First-principles data

## FeVO4 in P-1
r2SCAN+U results
cell volume (12 atoms): 119.9 Å³

## FeRb₃F₆ in Fm3̄m
r2SCAN+U results
cell volume (Z = 4): 752.4 Å³

## PtPd₈Fe₂ in C2/m
r2SCAN meta-GGA results
cell volume (22 atoms): 322.0 Å³
volume per atom: 14.63 Å³

## Nb3SbS6 in P63/mcm
r2SCAN+rVV10 results
cell volume: 401.0 Å³
number of formula units Z: 2
volume per atom: 20.05 Å³